Within r2SCAN+D3(BJ), RuO4 (C2/c) is found to have a unit-cell volume of 291.0 Å³, a number of formula units Z of 4 and a volume per atom of 14.55 Å³.
zinc-blende GaSb (F-43m) was studied in SCAN, where its unit cell volume (8 atoms) equals 230.1 Å³ and its volume per atom equals 28.76 Å³.
orthorhombic intermetallic CrMn₃Ni₂ (Amm2) was studied in rMS-RPBEl, where its conventional cell volume (Z = 2) equals 126.3 Å³ and its volume per atom equals 10.52 Å³.
C5H7N3O3 (P21/c) was studied in SevenNet-0+D3(BJ) (machine-learned potential), where its cell volume equals 657.9 Å³ and its number of atoms in the cell equals 72.